Calculated properties

r²SCAN+rVV10 shifted to the HSE06 gap predicts that K3 Sb1 Te6 Y2 in C2/m, monoclinic has a refractive index at long wavelengths of 2.77, an electronic permittivity of 7.68, a refractive index at 589 nm of 3.28, a birefringence at long wavelengths of 0.274, a birefringence at 589 nm of 0.568 and an onset of direct absorption at 1 per μm of 2.57 eV.
r²SCAN+rVV10 shifted to the HSE06 gap gives Rb3SnS3 in C2/m a refractive index at long wavelengths of 1.99, an electronic permittivity of 3.95, a refractive index at 589 nm of 2.09, a birefringence at long wavelengths of 0.024, a birefringence at 589 nm of 0.017 and a Abbe number of 12.
r²SCAN+rVV10 shifted to the HSE06 gap gives C₁₀H₁₀Br₄Cl₂CuN₂ in C2/c, monoclinic a refractive index at long wavelengths of 1.80, an electronic permittivity of 3.24, a refractive index at 589 nm of 1.91, a birefringence at long wavelengths of 0.150, a birefringence at 589 nm of 0.134 and an onset of direct absorption at 1 per μm of 2.25 eV.
r²SCAN+rVV10 shifted to the HSE06 gap gives Al1 Cd1 Sb1 Te1 in R3m, rhombohedral a refractive index at long wavelengths of 2.95, an electronic permittivity of 8.73, a refractive index at 589 nm of 3.48, a birefringence at long wavelengths of 0.052, a birefringence at 589 nm of 0.073 and an onset of direct absorption at 1 per μm of 1.87 eV.
r²SCAN+U shifted to the HSE06 gap gives Mg1 Mn2 O12 Sb4 in P1, triclinic a refractive index at long wavelengths of 1.97, an electronic permittivity of 3.88, a refractive index at 589 nm of 2.03, a birefringence at long wavelengths of 0.093, a birefringence at 589 nm of 0.091 and a Abbe number of 19.
r²SCAN shifted to the HSE06 gap predicts that scandium orthoniobate (ScNbO₄) in C2/c, monoclinic has a refractive index at long wavelengths of 2.21, an electronic permittivity of 4.88, a refractive index at 589 nm of 2.26, a birefringence at long wavelengths of 0.153, a birefringence at 589 nm of 0.167 and a Abbe number of 32.
r²SCAN+rVV10 shifted to the HSE06 gap predicts that C15H17FN2O5 in P21 has a refractive index at long wavelengths of 1.64, an electronic permittivity of 2.68, a refractive index at 589 nm of 1.66, a birefringence at long wavelengths of 0.103, a birefringence at 589 nm of 0.111 and a Abbe number of 38.
r²SCAN+rVV10 shifted to the HSE06 gap predicts that Cu3 I3 P4 S3 in Pnma, orthorhombic has a refractive index at long wavelengths of 2.44, an electronic permittivity of 5.94, a refractive index at 589 nm of 2.61, a birefringence at long wavelengths of 0.131, a birefringence at 589 nm of 0.183 and an onset of direct absorption at 1 per μm of 2.84 eV.